TaPt6Pb (space group P4/mmm) by hybrid DFT (HSE06) => calculated band-gap energy 0.0 eV
CaLa₂Sb₂ (space group P4/mbm, no. 127) by r²SCAN+rVV10 => V/N 32 Å^3/atom
HfAg₂Zn₃ (space group P6/mmm, no. 191) by DFT (r2SCAN) => spectral extent of optical hyperbolicity 0.00 eV, average interband ε₂ between 800 and 2500 nm 45
Cs₂Ca(TeO₃)₂ (space group R-3m, no. 166) by DFT (r2SCAN) => in-plane (ab) electron effective mass 1.5 m_0, me*[001] 7.4 m_0
A-type holmia by DFT (r2SCAN) => formation energy per atom -3.9 eV/atom [experiment: Ho2O3 (Ia-3): formation enthalpy -450 kcal/mol]
Ge₇C₅ (space group Cm, no. 8), Ge-site Mn (site 5 of 7), 1 in 21 by DFT (r2SCAN) => electronic density of states near the Fermi level (within about 0.4 eV) 0.157 states/eV per atom, electron spin polarization in an energy window around EF 12.15 %, net spin magnetization integrated over the cell 4.045 Bohr magnetons, maximum spin magnetic moment on a single atom 3.293 Bohr magnetons
CoMn5O12 (space group C2/m) by r²SCAN+U+rVV10 shifted to the HSE06 gap => optical absorption edge at 1 μm⁻¹ (direct transitions only) 2.92 eV, calculated onset energy in excess of the band gap Eg 0.20 eV, optical absorption edge at 10 μm⁻¹ (direct transitions only) 3.10 eV, 589 nm absorption coefficient due to k-conserving transitions 0.00 per μm, ideal solar cell efficiency for a 0.5 μm thick absorber with direct absorption only 5.1 %
VOI (space group Pmmn) by r²SCAN+U+rVV10 => CBM effective mass 2.90 m_0
Sr₂AuSi (space group Amm2, no. 38) by DFT (PBEsol) => resistivity ρ at 300 K 41 μΩ·cm
RbCuO (space group I4/mmm, no. 139), (101) surface, outermost layer a half layer of Rb, subsurface O by DFT (r2SCAN) => calculated surface gap 1.19 eV
cubic dysprosium dihydride by DFT (r2SCAN) => 450 nm reflectance 29 %, 550 nm reflectance 20 %, 633 nm reflectance 7 %, 650 nm reflectance 4 %
LaRh₅P₂ (space group Immm, no. 71) by DFT (r2SCAN) => ρλ along the worst axis 20.9 ×10⁻¹⁶ Ω m²
LiCuO (space group I4/mmm) by hybrid DFT (HSE06) => calculated band-gap energy 2.3 eV
monolayer YOI stacked on monolayer In2Se3-tet by HSE06 with r²SCAN's spin-orbit shift => calculated Eg(In₂Se₃-tet) 1.50 eV, calculated Eg(YOI) 4.44 eV
CaSn₂S₃ (space group I4/mmm, no. 139) by DFT (PBEsol) => a-axis length 4.040 angstrom, lattice parameter c 17.22 angstrom, crystallographic density Dx 4.416 g cm⁻³, average nearest-neighbour interatomic distance 2.826 angstrom, S–neighbour distance averaged over the 6 closest atoms 2.861 angstrom
SrSnO₃(001) (orthorhombic perovskite structure) covered by Os(0001) by r²SCAN+rVV10 with HSE06 band edges => Schottky barrier to the conduction band 0.419 eV